First-principles data

We ran DFT-r2SCAN on the Sn 3d core level of CoInSn (space group Fddd) (reference: white tin, in space group 141) and found that its binding energy from the Fermi level is 485.06 eV, its binding energy shift is 0.16 eV, its initial state part of the shift is 0.02 eV and its screening part of the shift is 0.14 eV.
When La2MgFe2 (space group Cmmm) is calculated with DFT-r2SCAN, the width of hyperbolic range is 0.00 eV and the mean interband ε2 from 800 to 2500 nm is 34.
We ran DFT-r2SCAN on KSCN (space group Pbcm) and found that its elastic constant (C11) is 35.0 GPa, its elastic constant (C12) is 20.6 GPa, its elastic constant (C13) is 8.1 GPa, its elastic constant (C22) is 39.3 GPa, its elastic constant (C23) is 9.1 GPa and its elastic constant (C33) is 26.3 GPa.
We ran r2SCAN+rVV10 on Ba3 Pt1 Se2 (space group Immm, No. 71) and found that its field gradient Vzz (Se) is 1.00 ×10²¹ V/m² and its field gradient's asymmetry (Se) is 0.82.
When TaPt6Ga (space group P4/mmm) is calculated with PET-MAD-S 1.6 (machine-learned potential), the lowest optical phonon at the zone centre (negative if imaginary) is 79.16 cm⁻¹.
We ran G0W0 with spin-orbit coupling on Hf7 O16 Zr1 (space group I-4m2, No. 119) and found that its theoretical band gap is 6.68 eV.
We ran DFT-r2SCAN on HfNbNiGe2 (space group C2/m) and found that its plasma frequency is 2.46 eV, its rms Fermi velocity is 2.82 ×10⁵ m/s, its resistivity times mean free path is 25.1 ×10⁻¹⁶ Ω m², its lowest plasma frequency is 2.16 eV, its highest plasma frequency is 2.81 eV and its resistivity times mean free path along best axis is 18.7 ×10⁻¹⁶ Ω m².
When the largely disordered Zr3Mo–a-ZrO2 interface, interfacial oxygen 7 nm⁻² is calculated with DFT-r2SCAN (remark: a learned potential made the glass), the work function of the parted electrode is 3.624 eV.
We ran DFT-r2SCAN on ZrGeO4 (space group Cmmm) (+3% biaxial strain in the (001) plane) and found that its energy relative to the unstrained cell is 22.60 meV/atom and its mean in-plane stress, positive in tension is 10.28 GPa.
When Ca2 Fe1 O6 Pd1 (space group C2/m, No. 12) is calculated with r2SCAN+U, the states at the Fermi level per eV per atom of its element (Ca 3d) is 0.042, the states at the Fermi level per eV per atom of its element (Fe 3d) is 0.32, the states at the Fermi level per eV per atom of its element (Pd 4d) is 0.67 and the states at the Fermi level per eV per atom of its element (O 2p) is 0.44.
We ran DFT-r2SCAN on lithium tetrachloroaluminate (space group P2_1/c, No. 14) and found that its nearest neighbours (Al–Cl) is 2.13 Å and its nearest neighbours (Li–Cl) is 2.47 Å.
We ran r2SCAN+rVV10 on Ag2 S1 Se3 Si1 Sr1 (space group P1, No. 1) and found that its energy above hull is 17 meV/atom, its cohesive energy is 3.94 eV/atom and its density is 5.23 g/cm³.
When N2 S3 Y4 (space group C2/m, No. 12) is calculated with DFT-r2SCAN, the elastic constant (C46) is -6.7 GPa.
We ran DFT-HSE06 on a hydrogen interstitial (H_{i}) in zinc-blende ZnS (space group F-43m, No. 216) and found that its metastable transition level above valence band (+1/0) is 2.72 eV, its metastable transition level below conduction band (+1/0) is 0.65 eV, its metastable transition level above valence band (0/-1) is 1.68 eV and its metastable transition level below conduction band (0/-1) is 1.69 eV.
We ran DFT-r2SCAN on RuP3 (space group P-1) (at 600 K) and found that its median free path (heat carriers) is 63 nm, its median speed (heat carriers) is 4.3 km/s and its median lifetime (heat carriers) is 13 ps.
When Gd3 Mo1 O7 (space group P2_12_12_1, No. 19) is calculated with r2SCAN+U, the density is 7.63 g/cm³.
We ran r2SCAN+rVV10 with HSE06 band edges on InP(100) with a tetragonal ZrO2(001) overlayer, lattice match 2 and found that its valence offset (film less substrate) is -3.21 eV and its conduction offset (film less substrate) is 1.10 eV.
When rock-salt zirconium nitride is calculated with DFT-r2SCAN, the formation energy is -1.94 eV/atom. In experiments on it, the formation enthalpy is -368.4 kJ/mol (298 K).
We ran DFT-r2SCAN on Ca2 Pt1 Y1 (space group Amm2, No. 38) and found that its formation energy is -0.62 eV/atom.
We ran optB88-vdW on the (001) surface of PdAg2 (space group Pnma) (13.6 Å film) (remark: doubtful: it includes the strain energy of another functional's geometry) and found that its surface energy is 1.20 J/m2.
We ran r2SCAN with HSE06 band edges on a vacancy on the arsenic sublattice (VAs) in As4 Si1 Sn1 Zn2 (space group I-4, No. 82) (in the growth that favours it most) (remark: further charges may be stable) and found that its formation energy with Fermi level at valence band top (charge 0) is 1.83 eV and its formation energy with Fermi level at valence band top (charge -1) is 2.71 eV.
We ran DFT-r2SCAN on In2 P2 Yb1 (space group R-3m, No. 166) and found that its field gradient Vzz (In) is -10.1 ×10²¹ V/m², its field gradient's asymmetry (In) is 0.00, its quadrupole coupling size (In) is 188 MHz, its highest NQR line (In) is 31.4 MHz, its field gradient Vzz (P) is -2.36 ×10²¹ V/m² and its field gradient's asymmetry (P) is 0.00.
We ran DFT-PBEsol on Mg3BN3 (space group P4/mmm) (+1.2% uniaxial strain along [110]) and found that its lowest optical phonon at the zone centre (negative if imaginary) is 142.1 cm⁻¹, its mean lattice thermal conductivity at 300 K is 14.10 W/(m K), its lattice thermal conductivity across the c axis at 300 K is 16.41 W/(m K), its lattice thermal conductivity along the c axis at 300 K is 9.476 W/(m K) and its mean lattice thermal conductivity at 300 K with a single isotope of each element is 14.45 W/(m K).
We ran DFT-r2SCAN on Al1 Ga3 In4 Sr2 (space group P-4m2, No. 115) and found that its colour CIELAB (L*) is 82, its colour CIELAB (a*) is 0.00, its colour CIELAB (b*) is -3 and its colour CIELAB (C*) is 3.